DFT results

When Ba1 Mo1 Se4 [I41/a, No. 88] is calculated with optPBE-vdW, the theoretical energy gap is 0.59 eV. We ran r²SCAN on Ga1 In2 Mg6 [C2/m, No. 12] and found that its E_f is -0.06 eV/atom. We ran r2SCAN+rVV10 on Ca5 Sn1 Te6 [C2/m, No. 12] and found that its C44 is 35.5 GPa, its C55 is 35.5 GPa, its C66 is 27.0 GPa, its C15 is -12.0 GPa, its C25 is 12.0 GPa and its C35 is 0.0 GPa. We ran r2SCAN with HSE06 band edges on interstitial H in sulvanite Cu3VS4 [P-43m] and found that its (+1/0) thermodynamic transition level above the valence band edge is 0.90 eV, its (+1/0) thermodynamic transition level below the conduction band edge is 1.14 eV, its (0/-1) thermodynamic transition level above the valence band edge is 1.98 eV and its (0/-1) thermodynamic transition level below the conduction band edge is 0.05 eV. We ran r2SCAN with HSE06 band edges on Si vacancy in CaZrSi2O7 [C2] (in the growth that favours it most) and found that its defect formation enthalpy with the Fermi energy at midgap is 5.21 eV. We ran HSE06, with r2SCAN's spin-orbit correction on Ga1 O3 Sc1 [C2/m, No. 12] (wavelength: 193, thickness: 2000, diameter: 50, bias: 3, gap: HSE06, bands: semilocal, electron mobility: 60) (remark: with an input set by hand) and found that its theoretical photodiode band gap is 5.33 eV. We ran HSEsol on delafossite silver indium oxide [R-3m, No. 166] (-2.4% uniaxial deformation along [1-100]) and found that its lowest zone-center optical phonon frequency (negative if imaginary) is 82.98 cm^-1. We ran HSE on Hg2Ni2SF6 [Fd-3m] and found that its largest sphere-integrated Ni moment magnitude is 1.77 Bohr magnetons. We ran r²SCAN on Al2 Ca1 Te4 [P4/nbm, No. 125] and found that its lowest zone-center optical phonon frequency (negative if imaginary) is 42.88 cm^-1, its orientationally averaged electronic relative permittivity εr,∞ is 6.960 and its n_avg (long-wavelength limit, mean over directions) is 2.638. When As1 F1 O1 [Pna21, No. 33] (+1% uniaxial deformation along [001]) is calculated with r2SCAN+D3(BJ), the lattice parameter a is 5.943 Å, the b lattice parameter is 7.759 Å, the c-axis length is 4.370 Å, the volumetric mass density is 3.624 g/cm^3, the mean nearest-neighbor separation is 1.769 Å and the d_min(O–first shell) is 1.773 Å. When K4(H6TeO6)(P4O12)·2H2O [C2/c, No. 15] is calculated with HSE, the theoretical energy gap is 5.94 eV. We ran DFT-LDA on zinc-blende cadmium(II) sulfide [F-43m, No. 216] (+1.6% uniaxial deformation along [111]) and found that its lowest zone-center optical phonon frequency (negative if imaginary) is 242.8 cm^-1.